Calculated properties

formula; space group; system; method; result
Mn2FeB2; P4/mbm; double counting: fixed, bands: r2scan, kelvin: 300; r²SCAN+DMFT at 300 K with a fixed double counting; magnetic-ion contribution to the states at the poorer edge of the DMFT gap (0 if there is no gap or a wide band sets it) 0.00 %
W2Mo2Mn3; P6/mmm; -; PBEsol+DMFT at 600 K with a fixed double counting; magnetic-ion contribution to the states at the poorer edge of the DMFT gap (0 if there is no gap or a wide band sets it) 0.00 %
TiMo2Fe; F-43m; double counting: fixed, kelvin: 600; PBEsol+DMFT at 600 K with a fixed double counting; magnetic-ion contribution to the states at the poorer edge of the DMFT gap (0 if there is no gap or a wide band sets it) 0.00 %
ZrMnFe; Amm2; -; PBEsol+DMFT at 600 K with a fixed double counting; magnetic-ion contribution to the states at the poorer edge of the DMFT gap (0 if there is no gap or a wide band sets it) 0.00 %
Ta3FeRu4; Pbam; double counting: fixed, bands: r2scan, kelvin: 600; r²SCAN+DMFT at 600 K with a fixed double counting; magnetic-ion contribution to the states at the poorer edge of the DMFT gap (0 if there is no gap or a wide band sets it) 0.00 %
V3Mn4Ga; Im-3m; double counting: fixed, kelvin: 600; PBEsol+DMFT at 600 K with a fixed double counting; magnetic-ion contribution to the states at the poorer edge of the DMFT gap (0 if there is no gap or a wide band sets it) 0.00 %
CrTi3N4; Pm-3m; double counting: following, bands: r2scan, kelvin: 600; r²SCAN+DMFT at 600 K; magnetic-ion contribution to the states at the poorer edge of the DMFT gap (0 if there is no gap or a wide band sets it) 0.00 %
Mn2GaPo; I4/mmm; double counting: fixed, kelvin: 600; r²SCAN+DMFT at 600 K with a fixed double counting; magnetic-ion contribution to the states at the poorer edge of the DMFT gap (0 if there is no gap or a wide band sets it) 0.00 %
Fe4Rh3Pd; P4/mmm; -; r²SCAN+DMFT at 600 K with a fixed double counting; "magnetic-ion contribution to the states at the poorer edge of the DMFT gap (0 if there is no gap or a wide band sets it) 0.00 %; site-averaged persistent magnetic moment μ_Fe in DMFT 2.79 Bohr magnetons"
Fe5Ni3; P4/mmm; double counting: fixed, bands: r2scan, kelvin: 600; r²SCAN+DMFT at 600 K with a fixed double counting; magnetic-ion contribution to the states at the poorer edge of the DMFT gap (0 if there is no gap or a wide band sets it) 0.00 %
NbAs; I4_1md; -; PBEsol+DMFT at 600 K with a fixed double counting; magnetic-ion contribution to the states at the poorer edge of the DMFT gap (0 if there is no gap or a wide band sets it) 0.00 %
Sr2RhO4; I4/mmm; j: 0.2, double counting: following, bands: pbesol, kelvin: 600; PBEsol+DMFT at 600 K with J = 0.2 eV; magnetic-ion contribution to the states at the poorer edge of the DMFT gap (0 if there is no gap or a wide band sets it) 0.00 %
Rb2CrSe3; Cmcm; double counting: fixed, kelvin: 600; r²SCAN+DMFT at 600 K with a fixed double counting; magnetic-ion contribution to the states at the poorer edge of the DMFT gap (0 if there is no gap or a wide band sets it) 0.00 %
BaNi2Pd3; P6/mmm; double counting: fixed, kelvin: 600; PBEsol+DMFT at 600 K with a fixed double counting; magnetic-ion contribution to the states at the poorer edge of the DMFT gap (0 if there is no gap or a wide band sets it) 0.00 %
LiMgSc5V2N8; P3m1; double counting: fixed, bands: r2scan, kelvin: 600; r²SCAN+DMFT at 600 K with a fixed double counting; magnetic-ion contribution to the states at the poorer edge of the DMFT gap (0 if there is no gap or a wide band sets it) 0.00 %
MnPt3Cu4; Immm; double counting: fixed, bands: pbesol, kelvin: 600; PBEsol+DMFT at 600 K with a fixed double counting; "magnetic-ion contribution to the states at the poorer edge of the DMFT gap (0 if there is no gap or a wide band sets it) 0.00 %; site-averaged persistent magnetic moment μ_Mn in DMFT 3.92 Bohr magnetons"
CrHfTe; P4/nmm; double counting: fixed, bands: r2scan, kelvin: 600; r²SCAN+DMFT at 600 K with a fixed double counting; "magnetic-ion contribution to the states at the poorer edge of the DMFT gap (0 if there is no gap or a wide band sets it) 0.00 %; site-averaged persistent magnetic moment μ_Cr in DMFT 2.38 Bohr magnetons"
Fe3Pt4Al; P4/mmm; double counting: fixed, kelvin: 600; r²SCAN+DMFT at 600 K with a fixed double counting; magnetic-ion contribution to the states at the poorer edge of the DMFT gap (0 if there is no gap or a wide band sets it) 0.00 %
Co2FeNb3Te6; P31m; double counting: fixed, bands: r2scan, kelvin: 600; r²SCAN+DMFT at 600 K with a fixed double counting; magnetic-ion contribution to the states at the poorer edge of the DMFT gap (0 if there is no gap or a wide band sets it) 0.00 %
LaNiIrO6; P1; double counting: following, bands: pbesol, kelvin: 600; PBEsol+DMFT at 600 K; magnetic-ion contribution to the states at the poorer edge of the DMFT gap (0 if there is no gap or a wide band sets it) 0.00 %
LiTaMnH6; F-43m; double counting: fixed, bands: pbesol, kelvin: 600; PBEsol+DMFT at 600 K with a fixed double counting; magnetic-ion contribution to the states at the poorer edge of the DMFT gap (0 if there is no gap or a wide band sets it) 0.00 %